DFT results

Crystal & Symmetry & Theory & Remark & Result \\
\hline
WMoSSe3 & Cm & PBE+D3(BJ) & - & conventional cell volume 461.4 Å³; number of formula units Z 4; volume per atom 19.22 Å³ \\
hcp Pb & P63/mmc & DFT-LDA & - & cell volume V (2 atoms) 59.22 Å³; volume per atom 29.61 Å³ \\
Sr₄Ir₄Ga₂SiGe & I4mm, no. 107 & DFT (PBEsol) & - & unit cell volume 539.2 Å³; number of formula units Z 2 \\
Gd3NbO7 & C2221 & r2SCAN meta-GGA & - & volume of the conventional unit cell (44 atoms) 607.0 Å³; volume per atom 13.79 Å³ \\
Cu₆ZnAl₃ & P2₁/m, no. 11 & r2SCAN meta-GGA & - & unit-cell volume (Z = 2) 249.8 Å³ \\
TaPd & P4/nmm, no. 129 & r2SCAN meta-GGA & - & cell volume (4 atoms) 65.56 Å³ \\
Sn₂NF₄Cl & Pmmm, no. 47 & DFT (PBE) & - & unit-cell volume 171.5 Å³; number of atoms in the cell 8 \\
ScRu3C & Pm-3m & r2SCAN meta-GGA & - & unit cell volume 66.75 Å³; number of formula units Z 1; volume per atom 13.35 Å³ \\
InPbI₃ & Cmcm, no. 63 & MACE-MPA-0 (machine-learned potential) & - & unit cell volume (20 atoms) 866.6 Å³; volume per atom 43.33 Å³ \\
CdCu2SiS4 & Pmn21 & HSE06 hybrid DFT & - & cell volume V (Z = 2) 311.7 Å³ \\
CoPtAl2 & P21 & DFT (PBEsol) & - & cell volume V (8 atoms) 105.7 Å³ \\
orthorhombic silver niobate & Pbcm, no. 57 & HSE06+D3 & - & unit cell volume 475.6 Å³; number of formula units Z 8 \\
InGaS₂ & Ima2, no. 46 & DFT (PBEsol) & doubtful: two programs disagree under PBEsol & unit cell volume 370.1 Å³; number of formula units Z 4 \\
chalcopyrite copper gallium telluride & - & vdW-DF-cx & - & unit cell volume 434.9 Å³; number of atoms in the cell 16 \\
IrTeI & C2/m, no. 12 & r²SCAN+rVV10 & - & conventional cell volume (12 atoms) 340.8 Å³ \\
AuInSn & Ima2, no. 46 & PET-OMat-S (machine-learned potential) & - & unit cell volume (Z = 4) 285.3 Å³ \\